First-principles data

At the r²SCAN level, tetragonal Hf₂TaNbC₄ (space group P4/mmm, No. 123) shows a unit-cell volume (8 atoms) of 94.15 Å³ and a volume per atom of 11.77 Å³.
At the r²SCAN level, tetragonal FrCu₂F₆ (space group I4₁/amd, No. 141) shows a unit-cell volume of 538.6 Å³ and a number of formula units Z of 4.
At the SevenNet-l3i5 (machine-learned potential) level, hexagonal NdZnAl (space group P-62m, No. 189) shows a unit-cell volume (9 atoms) of 199.2 Å³.
According to SevenNet-0 (machine-learned potential), RbLaSn2O6 (space group P4/mmm) has a unit-cell volume (10 atoms) of 140.3 Å³.
According to r²SCAN, La3Al3Ga (space group Imm2) has a unit-cell volume of 388.0 Å³ and a number of atoms in the cell of 14.
According to MACE-MPA-0 (machine-learned potential), orthorhombic TaMo₂ (space group Cmcm, No. 63) has a unit-cell volume (12 atoms) of 197.1 Å³ and a volume per atom of 16.43 Å³.
According to PBEsol, rhombohedral La₁₃Rh₄Sb₉Te₄ (space group R3, No. 146) has a unit-cell volume (hexagonal axes) of 2740 Å³, a number of atoms in the cell of 90 and a volume per atom of 30.44 Å³.
At the SevenNet-0 (machine-learned potential) level, RhNiCu3Al5 (space group P4mm) (remark: doubtful: it relaxed to a cell whose proportions differ from the given one's by over 8%) shows a unit-cell volume of 132.2 Å³ and a number of atoms in the cell of 10.